First-principles data

Formula  Space group  System  Theory  Remark  Result
L21 GdPd2In  -  -  r²SCAN  -  reflectance (450 nm) 25 %; reflectance (550 nm) 40 %; reflectance (633 nm) 60 %; reflectance (650 nm) 66 %
Ag2GeS3  Cc  -  r²SCAN  -  band centre from the valence band top (filled shells, S 3p) -3.29 eV
Cs4TeSeS4  Cm  -  r²SCAN  -  volume 36.6 Å³/atom
terbium titanium tantalum nitride (TbTiTaN4)  Pnma  -  PET-OMat, harmonic, on a structure that the potential relaxed and DFT didn't  -  lowest optical phonon at Γ (negative if imaginary) by a learned potential 57 cm⁻¹; highest phonon at Γ without the LO shift by a learned potential 721 cm⁻¹; lowest phonon among the waves that double the cell (negative if imaginary) by a learned potential 49 cm⁻¹; most imaginary phonon (negative, or 0 if there is none) by a learned potential 0 cm⁻¹; top of the phonon spectrum by a learned potential 816 cm⁻¹; mean phonon frequency by a learned potential 362 cm⁻¹
sodium scandium plutonium sulfide (Na2ScPuS4)  P2/m  -  r²SCAN  -  mean Bader charge (Na) 0.87 e; mean Bader charge (Sc) 1.89 e; mean Bader charge (Pu) 1.81 e; mean Bader charge (S) -1.36 e
lithium terbium selenide (LiTbSe2)  R-3m  -  r²SCAN  -  electron mass (in the ab plane) 0.41 m_e; electron mass (along c) 0.53 m_e
SrNiSi2O6  C2/c  -  r²SCAN+U and HSE06  -  highest polar longitudinal frequency 1114 cm-1
Al2AsSb  Aem2  -  r²SCAN  -  volume 26.0 Å³/atom
Ni3(O2)4  R-3  -  r²SCAN  -  density 5.02 g/cm³; cohesive energy 3.89 eV/atom; states at Fermi level 0.30 per eV per atom
I2Br  C2  +1% axial strain in the [100] direction  HSE06+D3  doubtful: it relaxed to a cell whose proportions differ from the given one's by over 8%  mean electron effective mass 0.95 m_e
Co6GaGe  P4/mmm  -  r²SCAN  -  strain at the best match to InP(001) that keeps its symmetry 4.4 %; smallest cell that fits InP(001) within 2% 140 Å²; strain at the best simple match to InP(001) that keeps its symmetry 4.4 %; strain at the best simple match to InP(001) 4.4 %
strontium gallium nitride (Sr3GaN3)  P63/m  at 600 kelvin  r²SCAN  -  frequency below which heat is carried in 100 nm grains (50%) 66 cm-1; frequency below which heat is carried in 100 nm grains (90%) 143 cm-1
AgCu5 intermetallic  P4/mmm  -  HSE06  -  density of states within about 0.4 eV of the Fermi level 0.230 states/eV per atom
magnesium indium sulfide (Mg3In2S6)  R3  -  r²SCAN+rVV10 shifted to the HSE06 gap  -  calculated onset above band gap 0.49 eV; onset of direct absorption at 10 per μm 4.09 eV; direct absorption at 589 nm 0.00 per μm; efficiency of an ideal solar cell 0.5 μm thick by direct absorption 5.1 %
Ta2VMo intermetallic  Fm-3m  -  BLYP  -  lowest optical phonon at the zone centre (negative if imaginary) 134.6 cm⁻¹
CaLaPdGa intermetallic  Amm2  -  r²SCAN  -  quadrupole coupling size (La) 12.5 MHz; highest NQR line (La) 2.67 MHz; field gradient Vzz (Pd) 13.9 ×10²¹ V/m²; field gradient's asymmetry (Pd) 0.02; quadrupole coupling size (Pd) 221 MHz; highest NQR line (Pd) 66.4 MHz